Calculated properties

When rhombohedral K2AgIrCl6 (space group R-3) is calculated with r²SCAN+rVV10, the conduction-band effective mass is 0.70 m₀. We ran r2SCAN on tetragonal Hf4MnIr3 (space group I4/mmm) and found that its formation enthalpy is -0.8 eV per atom. When tetragonal MgAu5As (space group P4/mmm) is calculated with r2SCAN, the interband imaginary permittivity ε″ at 3 eV is 8.1 and the interband imaginary permittivity ε″ at 5 eV is 4.8. When La3NiGa3 (space group C2/m) is calculated with r2SCAN, the V_zz(Ni) is 2.63 ×10²¹ V/m², the asymmetry parameter of the electric field gradient at Ni is 0.78, the modulus of the nickel nuclear quadrupole coupling e²Qq/h is 10.3 MHz and the highest zero-field quadrupole resonance frequency of the Ni nuclei is 5.66 MHz. We ran r2SCAN on tetragonal Cs2NaTaSe4 (space group I-42m) and found that its lattice parameter a is 8.754 angstrom, its c-axis lattice parameter is 7.436 angstrom, its ρ_calc is 4.579 g/cm3, its mean nearest-neighbour distance is 2.781 angstrom and its average Se nearest-neighbor distance is 2.410 angstrom. We ran r2SCAN on monoclinic CaBeSi2O6 (space group C2/c) and found that its E_above_hull is 36 meV atom⁻¹, its E_coh per atom is 6.34 eV per atom and its ρ_calc is 2.89 g/cm3. When rhombohedral Pd12Au6Al (space group R-3) is calculated with r2SCAN, the formation enthalpy is -0.2 eV per atom. When carbon at the oxygen position in orthorhombic lithium triniobate (LiNb3O8) (space group Cmcm) (site 4c at 0 0.79 0.25) is calculated with r²SCAN with HSE06 band edges, the (+4/+3) transition level above the valence band is 2.70 eV.